Q: What does r2SCAN+rVV10 give for Im-3m Mo(110) on Pnma Cr3C(010)?
A: The ideal work of separation (W_sep) is 6.24 J m-2, the shortest interatomic distance across the interface is 2.41 Å and the interfacial contact potential is -0.04 eV.

Q: What does r2SCAN+rVV10 give for F-43m InSb(100) on Fm-3m NaI(100)?
A: The ideal work of separation (W_sep) is 0.395 J m-2, the shortest interatomic distance across the interface is 3.23 Å and the interface dipole potential is 0.746 eV.

Task: estimate the r2SCAN+rVV10 result for hexagonal LaCu2(0001) on a hexagonal Ti2AlN(0001) substrate.
Answer: ideal work of separation (W_sep) 3.76 J m-2, shortest interatomic distance across the interface 2.39 Å and interfacial contact potential -0.499 eV

Q: What does r2SCAN+rVV10 give for cubic KF(100) on a monoclinic InNbO4(110) substrate?
A: The ideal work of separation (W_sep) is 0.504 J m-2, the shortest interatomic distance across the interface is 2.12 Å and the interface dipole potential is -2.16 eV.

Q: What does r2SCAN+rVV10 give for Fm-3m ScSb(100) on I4/mmm Sr3Ti2O7(001) (remark: this method failed a lab check: work of separation)?
A: The ideal work of separation (W_sep) is 0.89 J m-2.

Q: What does r2SCAN+rVV10 give for cubic ZrRh3(100) on a cubic Nb3Sn(100) substrate?
A: The ideal work of separation (W_sep) is 4.66 J m-2, the shortest interatomic distance across the interface is 2.45 Å and the interfacial contact potential is 1.16 eV.

Task: estimate the r2SCAN+rVV10 result for F-43m BeTe(100) on I4/mmm Sr2TiO4(001), fit 2.
Answer: ideal work of separation (W_sep) 1.74 J m-2, shortest interatomic distance across the interface 1.50 Å and interface dipole potential 4.08 eV

Q: What does r2SCAN+rVV10 give for rhombohedral Bi(0001) on a tetragonal LaOF(101) substrate (remark: this method failed a lab check: work of separation)?
A: The ideal work of separation (W_sep) is 0.31 J m-2.

Q: What does r2SCAN+rVV10 give for Cmcm CaTi2O4(001) on P63mc AlN(10-10) (remark: this method failed a lab check: work of separation)?
A: The ideal work of separation (W_sep) is 3.37 J m-2.

Q: What does r2SCAN+rVV10 give for Cmcm ZrSi2(021) on C2/c Y2SiO5(11-1) (remark: this method failed a lab check: work of separation)?
A: The ideal work of separation (W_sep) is 0.988 J m-2.

Task: estimate the r2SCAN+rVV10 result for F-43m AlSb(100) on P4/nmm NdOBr(001).
Answer: ideal work of separation (W_sep) 0.17 J m-2, shortest interatomic distance across the interface 3.40 Å and interface dipole potential 0.34 eV

Task: estimate the r2SCAN+rVV10 result for Pm-3m YZn(100) on Fm-3m BaS(100) (remark: this method failed a lab check: work of separation).
Answer: ideal work of separation (W_sep) 0.918 J m-2

Q: What does r2SCAN+rVV10 give for cubic Au(111) on a hexagonal Pd2Si(11-21) substrate?
A: The ideal work of separation (W_sep) is 2.43 J m-2, the shortest interatomic distance across the interface is 2.44 Å and the interfacial contact potential is 0.304 eV.

Task: estimate the r2SCAN+rVV10 result for tetragonal TeO2(110) on a rhombohedral Bi2Te3(0001) substrate.
Answer: ideal work of separation (W_sep) 0.180 J m-2, shortest interatomic distance across the interface 3.36 Å and interface dipole potential 0.121 eV

Q: What does r2SCAN+rVV10 give for tetragonal Hf5Te4(110) on a cubic Au(111) substrate?
A: The ideal work of separation (W_sep) is 1.55 J m-2, the shortest interatomic distance across the interface is 2.82 Å and the interfacial contact potential is -1.74 eV.

Task: estimate the r2SCAN+rVV10 result for In(101) on top of ZrSi2(001).
Answer: separation work 1.41 J m-2, work of adhesion (limited to the metal's work of cohesion) 1.03 J m-2, contact angle 0 deg and metal–substrate distance 2.09 Å